Simulation summary

Zn3Al2SeS5 (R3), at 600 K
functional: r²SCAN
κL,a: 4.5 W m⁻¹ K⁻¹
b-axis lattice thermal conductivity: 4.5 W m⁻¹ K⁻¹
κL,c: 4.1 W m⁻¹ K⁻¹

Sm2SiO4Se (Pbcm, #57), temp. 300 K
functional: r²SCAN
κL: 2.7 W m⁻¹ K⁻¹
κL (isotopically pure): 2.8 W m⁻¹ K⁻¹
lattice thermal conductivity κL for 100 nm grains: 2.1 W m⁻¹ K⁻¹
lattice component of thermal diffusivity: 1.3 mm²/s
CV: 2.11 MJ/(m³ K)
heat-capacity-weighted anharmonic linewidth-to-frequency ratio in percent: 1.6

pyrite-type platinum pernitride, temp. 600 K
functional: r²SCAN
κL: 100 W m⁻¹ K⁻¹
κL (isotopically pure): 100 W m⁻¹ K⁻¹
lattice thermal conductivity κL for 100 nm grains: 36 W m⁻¹ K⁻¹
lattice component of thermal diffusivity: 27 mm²/s
CV: 3.78 MJ/(m³ K)
heat-capacity-weighted anharmonic linewidth-to-frequency ratio in percent: 0.70

BiMg2ScO6 (R3, #146), temp. 300 K
functional: r²SCAN
κL: 9.4 W m⁻¹ K⁻¹
κL (isotopically pure): 9.5 W m⁻¹ K⁻¹
lattice thermal conductivity κL for 100 nm grains: 4.9 W m⁻¹ K⁻¹
lattice component of thermal diffusivity: 3.4 mm²/s
CV: 2.75 MJ/(m³ K)
heat-capacity-weighted anharmonic linewidth-to-frequency ratio in percent: 1.3

Ba3Y2F12 (P4/mbm, #127), temp. 300 K
functional: r²SCAN
κL,a: 1.0 W m⁻¹ K⁻¹
b-axis lattice thermal conductivity: 1.0 W m⁻¹ K⁻¹
κL,c: 1.2 W m⁻¹ K⁻¹

BaBiRuO6 (P312, #149), temp. 600 K
functional: r²SCAN
κL,a: 2.1 W m⁻¹ K⁻¹
b-axis lattice thermal conductivity: 2.1 W m⁻¹ K⁻¹
κL,c: 1.4 W m⁻¹ K⁻¹

AlTi4N3 MAX phase, temp. 600 K
functional: r²SCAN
remark: metallic, and in good metals electrons carry most of the heat; by r2SCAN, their part is 16 W/(m K) at 300 K; the lattice part leaves out scattering by electrons, so may be too high
κL,a: 18 W m⁻¹ K⁻¹
b-axis lattice thermal conductivity: 18 W m⁻¹ K⁻¹
κL,c: 7.7 W m⁻¹ K⁻¹

BaAl2Ti2O8 (P-3), at 600 K
functional: r²SCAN
κL: 2.1 W m⁻¹ K⁻¹
κL (isotopically pure): 2.1 W m⁻¹ K⁻¹
lattice thermal conductivity κL for 100 nm grains: 1.9 W m⁻¹ K⁻¹
lattice component of thermal diffusivity: 0.92 mm²/s
CV: 2.27 MJ/(m³ K)
heat-capacity-weighted anharmonic linewidth-to-frequency ratio in percent: 4.6

In2S3 (R-3c), at 300 K
functional: r²SCAN
κL,a: 3.5 W m⁻¹ K⁻¹
b-axis lattice thermal conductivity: 3.5 W m⁻¹ K⁻¹
κL,c: 4.5 W m⁻¹ K⁻¹

L10 VPt, temp. 600 K
functional: r²SCAN
remark: metallic, and in good metals electrons carry most of the heat; by r2SCAN, their part is 56 W/(m K) at 300 K; the lattice part leaves out scattering by electrons, so may be too high
κL: 9.1 W m⁻¹ K⁻¹
κL (isotopically pure): 9.1 W m⁻¹ K⁻¹
lattice thermal conductivity κL for 100 nm grains: 7.0 W m⁻¹ K⁻¹
lattice component of thermal diffusivity: 3.2 mm²/s
CV: 2.87 MJ/(m³ K)
heat-capacity-weighted anharmonic linewidth-to-frequency ratio in percent: 1.9

Li4Al3Ge3O12I sodalite, temp. 600 K
functional: r²SCAN
κL: 3.2 W m⁻¹ K⁻¹
κL (isotopically pure): 3.2 W m⁻¹ K⁻¹
lattice thermal conductivity κL for 100 nm grains: 2.2 W m⁻¹ K⁻¹
lattice component of thermal diffusivity: 1.2 mm²/s
CV: 2.57 MJ/(m³ K)
heat-capacity-weighted anharmonic linewidth-to-frequency ratio in percent: 3.3

cadmium metaphosphate (C2/c, #15), temp. 300 K
functional: r²SCAN
b-axis lattice thermal conductivity: 1.1 W m⁻¹ K⁻¹